PBEsol predicts that sphalerite-type cadmium selenide has a unit cell volume (Z = 4) of 225.9 Å³.
SCAN gives Cd2 Si1 [Fm-3m] a unit cell volume (12 atoms) of 260.7 Å³.
r²SCAN predicts that Cu2 Ga2 Hf1 Zr1 [P-6m2] has a unit cell volume (6 atoms) of 97.56 Å³.
PBEsol predicts that Al2 As1 Ga1 P2 [P3m1] has a unit cell volume (6 atoms) of 126.9 Å³.